First-principles data

According to revTPSS, Os3Al in Fm-3m, no. 225 has a conventional cell volume of 223.3 Å³, a number of atoms in the cell of 16 and a volume per atom of 13.96 Å³.

According to GGA-PBEsol, Rb2AuBi in Cmcm has a unit-cell volume of 611.5 Å³, a number of atoms in the cell of 16 and a volume per atom of 38.22 Å³.

At the r2SCAN+rVV10 level, alpha-SnSe in Pnma, no. 62 shows a unit cell volume (8 atoms) of 217.4 Å³.

At the r²SCAN level, AlO(OH) in Pmn21, no. 31 shows a volume of the unit cell (8 atoms) of 56.24 Å³.

According to rev-vdW-DF2, Ta3MoS8 in Cm, no. 8 has a unit cell volume (24 atoms) of 453.8 Å³.

At the r²SCAN level, LiAlS2 in I-42d, no. 122 shows a volume of the unit cell (16 atoms) of 315.5 Å³.

At the LDA level, Al8C3SiGe2 in Cm, no. 8 shows a unit-cell volume (28 atoms) of 429.7 Å³.

At the r²SCAN level, YNiSi3 in Cmmm, no. 65 shows a conventional cell volume (20 atoms) of 325.0 Å³.

According to LDA, MgCd2Zn2O5 in Cm has a conventional cell volume of 262.1 Å³ and a number of formula units Z of 2.

At the HSE06 level, Sr5N2Se2 in C2/m, no. 12 shows a unit cell volume of 474.6 Å³ and a number of atoms in the cell of 18.

According to BEEF-vdW, NiBe4Al in F-43m, no. 216 has a unit cell volume (Z = 4) of 220.1 Å³ and a volume per atom of 9.170 Å³.

At the GGA-PBE level, Re2Ag in Cmmm shows a conventional cell volume of 186.3 Å³, a number of atoms in the cell of 12 and a volume per atom of 15.52 Å³.

According to r²SCAN, AgTeS in Cc, no. 9 has a volume of the unit cell (24 atoms) of 637.7 Å³.

According to GGA-PBEsol, Sr2GeVO6 in P-3m1, no. 164 has a unit cell volume of 125.4 Å³, a number of formula units Z of 1 and a volume per atom of 12.54 Å³.

According to PET-OMat-S (machine-learned potential), Y4Co2In3Ga in Cm has a unit cell volume (20 atoms) of 458.6 Å³ and a volume per atom of 22.93 Å³.

At the MS2 level, SrAg2Te2 in P-3m1, no. 164 shows a volume of the conventional unit cell of 142.2 Å³ and a number of atoms in the cell of 5.